According to rSCAN, Hf3Zr3CoSb2 in P-62m has a unit cell volume of 186.6 Å³ and a number of atoms in the cell of 9.

At the PET-OMat-S (machine-learned potential) level, Co3Ge2S2 in No. 166 shows a unit cell volume (hexagonal axes, 21 atoms) of 292.9 Å³.

According to r2SCAN+rVV10, silver antimony selenide in No. 36 has a conventional cell volume of 416.3 Å³, a number of atoms in the cell of 16 and a volume per atom of 26.02 Å³.

At the MACE-MPA-0 (machine-learned potential) level, silicon carbide in No. 44 shows a cell volume V (Z = 4) of 91.29 Å³.

At the r²SCAN level, thorium in No. 229 shows a unit cell volume (2 atoms) of 64.64 Å³.

According to GGA-PBE, NiMnP in No. 189 has a unit cell volume of 102.7 Å³ and a number of atoms in the cell of 9.

According to PBE+D3(BJ), Sr3PBi in P-6m2 has a volume of the conventional unit cell (Z = 1) of 208.9 Å³.

According to GGA-PBEsol, Co3V in No. 194 has a conventional cell volume (Z = 6) of 249.8 Å³.

According to GGA-PBEsol, GaZnCu2Te4 in No. 82 has a unit cell volume (16 atoms) of 420.7 Å³.

According to PET-OMat-S (machine-learned potential), VNb3N4 in No. 187 has a volume of the conventional unit cell of 84.21 Å³ and a number of atoms in the cell of 8.

According to r²SCAN, Mn2LaP2 in No. 139 has a unit cell volume (10 atoms) of 185.4 Å³.

At the HSE level, Ca4Hf3TiO11 in Pm shows a cell volume V (19 atoms) of 252.5 Å³.

At the PET-MAD-S 1.6+D3(BJ) (machine-learned potential) level, AuInTe2 in I-42d shows a unit-cell volume (16 atoms) of 523.0 Å³ and a volume per atom of 32.69 Å³.

At the r²SCAN level, Al4PAs3 in No. 38 shows a unit cell volume of 355.9 Å³, a number of formula units Z of 2 and a volume per atom of 22.24 Å³.

According to r²SCAN, ZnCuAs in No. 186 has a volume of the unit cell (6 atoms) of 106.4 Å³.

According to GGA-PBEsol, fcc vanadium has a unit cell volume (4 atoms) of 53.58 Å³.

At the MACE-MPA-0 (machine-learned potential) level, Zn6CuPd2 in No. 189 shows a conventional cell volume of 130.8 Å³ and a number of formula units Z of 1.

At the r2SCAN+D3(BJ) level, CClN in No. 129 shows a volume of the conventional unit cell (6 atoms) of 122.2 Å³.

According to r2SCAN+U, CoMnF4 in P4/mmm has a unit cell volume of 65.40 Å³ and a number of atoms in the cell of 6.

At the vdW-DF-cx level, In4Te2SeS in No. 156 shows a cell volume of 249.9 Å³ and a number of formula units Z of 1.

According to GGA-PBEsol, PdCaP in No. 194 has a cell volume V of 116.7 Å³ and a number of atoms in the cell of 6.

At the GGA-PBE level, antiperovskite InSc3B in No. 221 shows a cell volume of 103.0 Å³, a number of formula units Z of 1 and a volume per atom of 20.60 Å³.

According to rev-vdW-DF2, SnZrSe4 in No. 12 has a unit cell volume (Z = 2) of 311.4 Å³.

At the r²SCAN level, barium ruthenate in No. 143 shows a cell volume (Z = 6) of 440.4 Å³.

At the r2SCAN+rVV10 level, Cd3HgSe4 in No. 215 shows a volume of the unit cell of 228.5 Å³, a number of atoms in the cell of 8 and a volume per atom of 28.56 Å³.

At the PET-MAD-S 1.6 (machine-learned potential) level, AuAgCo4Zr6 in No. 139 shows a unit-cell volume (Z = 2) of 413.2 Å³ and a volume per atom of 17.22 Å³.

At the r²SCAN level, LaCrGa5 in P4/mmm shows a unit cell volume (7 atoms) of 140.8 Å³.

According to r²SCAN, spinel nickel germanate has a unit-cell volume of 556.1 Å³, a number of atoms in the cell of 56 and a volume per atom of 9.930 Å³.

At the r²SCAN level, SnNi8Y3 in No. 160 shows a unit cell volume (hexagonal axes) of 529.9 Å³ and a number of formula units Z of 3.

At the AM05 level, SrCaCu2O4 in P4/mmm shows a unit cell volume of 99.28 Å³ and a number of atoms in the cell of 8.

At the r2SCAN+rVV10 level, Ta2Cu3Cs3S8 in No. 5 shows a cell volume of 862.7 Å³, a number of formula units Z of 2 and a volume per atom of 26.96 Å³.

According to r²SCAN, MgBaO2 in No. 129 has a cell volume (Z = 2) of 120.4 Å³.